Formula, Symmetry, Method, Remark, Result
Sc-Co-Zn compound Sc6CoZn5, #65, r2SCAN, -, elastic stiffness C44 74.5 GPa; elastic stiffness C55 73.8 GPa; elastic stiffness C66 30.8 GPa
barium titanium ruthenium oxide (BaTiRuO6), #149, r2SCAN, elastically unstable, elastic stiffness C11 169 GPa; elastic stiffness C12 127 GPa; elastic stiffness C13 51.2 GPa; elastic stiffness C33 96.0 GPa; elastic stiffness C44 23.3 GPa; elastic stiffness C15 -29.4 GPa
indium vanadium fluoride (InVF3), #12, r2SCAN+U+rVV10, -, elastic stiffness C11 31.4 GPa; elastic stiffness C12 11.2 GPa; elastic stiffness C13 7.8 GPa; elastic stiffness C22 134 GPa; elastic stiffness C23 19.2 GPa; elastic stiffness C33 25.6 GPa
silver scandium selenide (AgScSe2), #19, r2SCAN, -, elastic stiffness C44 26.1 GPa; elastic stiffness C55 30.6 GPa; elastic stiffness C66 23.8 GPa
Sc4AsS3, #65, r2SCAN, -, elastic stiffness C11 177 GPa; elastic stiffness C12 33.4 GPa; elastic stiffness C13 90.9 GPa; elastic stiffness C22 238 GPa; elastic stiffness C23 33.1 GPa; elastic stiffness C33 177 GPa
NiS2O6, #146, r2SCAN+U+rVV10, -, elastic stiffness C15 3.3 GPa
barium thulium nickel oxide (BaTm2NiO5), #71, r2SCAN+U, -, elastic stiffness C11 308 GPa; elastic stiffness C12 53.6 GPa; elastic stiffness C13 124 GPa; elastic stiffness C22 305 GPa; elastic stiffness C23 76.0 GPa; elastic stiffness C33 266 GPa
manganese rhodium oxide (MnRhO4), #14, r2SCAN+U, -, elastic stiffness C11 389 GPa; elastic stiffness C12 203 GPa; elastic stiffness C13 157 GPa; elastic stiffness C22 268 GPa; elastic stiffness C23 173 GPa; elastic stiffness C33 447 GPa
W2Co3Ir3, Pm, r2SCAN, -, elastic stiffness C46 -3.6 GPa
Nb2Ni3Se8, Pbam, r2SCAN, -, elastic stiffness C11 36.6 GPa; elastic stiffness C12 12.6 GPa; elastic stiffness C13 11.0 GPa; elastic stiffness C22 63.5 GPa; elastic stiffness C23 14.9 GPa; elastic stiffness C33 147 GPa
Sc-Rh compound ScRh5, #65, r2SCAN, -, elastic stiffness C11 334 GPa; elastic stiffness C12 169 GPa; elastic stiffness C13 176 GPa; elastic stiffness C22 328 GPa; elastic stiffness C23 163 GPa; elastic stiffness C33 337 GPa
Hg2OI, #15, r2SCAN+rVV10, -, elastic stiffness C44 5.9 GPa; elastic stiffness C55 5.4 GPa; elastic stiffness C66 6.6 GPa; elastic stiffness C15 5.7 GPa; elastic stiffness C25 2.1 GPa; elastic stiffness C35 0.7 GPa
C7H7NO6Zn, #15, r2SCAN+rVV10, -, elastic stiffness C11 127 GPa; elastic stiffness C12 41.0 GPa; elastic stiffness C13 12.1 GPa; elastic stiffness C22 113 GPa; elastic stiffness C23 23.1 GPa; elastic stiffness C33 24.8 GPa
C2H2O4Pb, #19, r2SCAN+rVV10 and r2SCAN, -, elastic stiffness C11 64.8 GPa; elastic stiffness C12 33.3 GPa; elastic stiffness C13 28.5 GPa; elastic stiffness C22 55.2 GPa; elastic stiffness C23 35.9 GPa; elastic stiffness C33 54.0 GPa
cesium samarium copper selenide (CsSm2CuSe4), #63, r2SCAN+rVV10, -, elastic stiffness C44 21.8 GPa; elastic stiffness C55 25.9 GPa; elastic stiffness C66 40.2 GPa
In-Ga-Bi compound InGa3Bi, #12, r2SCAN, -, elastic stiffness C44 17.8 GPa; elastic stiffness C55 9.5 GPa; elastic stiffness C66 14.5 GPa; elastic stiffness C15 15.1 GPa; elastic stiffness C25 9.7 GPa; elastic stiffness C35 0.6 GPa
La-Y-Au compound LaYAu4, #12, r2SCAN, -, elastic stiffness C46 -15.2 GPa
Pd2Se3S, #12, r2SCAN+rVV10, -, elastic stiffness C44 53.6 GPa; elastic stiffness C55 35.4 GPa; elastic stiffness C66 16.0 GPa; elastic stiffness C15 27.4 GPa; elastic stiffness C25 4.2 GPa; elastic stiffness C35 26.2 GPa
Cr3CAs, #63, r2SCAN, -, elastic stiffness C11 220 GPa; elastic stiffness C12 67.8 GPa; elastic stiffness C13 74.0 GPa; elastic stiffness C22 159 GPa; elastic stiffness C23 54.7 GPa; elastic stiffness C33 246 GPa
cesium aluminum oxide (CsAlO2), #227, r2SCAN, -, elastic stiffness C11 137 GPa; elastic stiffness C12 84.6 GPa; elastic stiffness C44 84.1 GPa
ruthenium iridium fluoride (RuIrF6), #148, r2SCAN, -, elastic stiffness C15 -3.5 GPa
Sn3Te2Se, #71, r2SCAN+rVV10, -, elastic stiffness C44 16.4 GPa; elastic stiffness C55 66.2 GPa; elastic stiffness C66 18.4 GPa
Y-Pt-Au compound Y4PtAu3, #25, r2SCAN, -, elastic stiffness C11 114 GPa; elastic stiffness C12 73.9 GPa; elastic stiffness C13 70.2 GPa; elastic stiffness C22 135 GPa; elastic stiffness C23 85.9 GPa; elastic stiffness C33 147 GPa
Cu-Au-Al compound Cu4AuAl, #12, r2SCAN, -, elastic stiffness C44 40.2 GPa; elastic stiffness C55 40.2 GPa; elastic stiffness C66 50.3 GPa; elastic stiffness C15 26.4 GPa; elastic stiffness C25 -31.2 GPa; elastic stiffness C35 6.8 GPa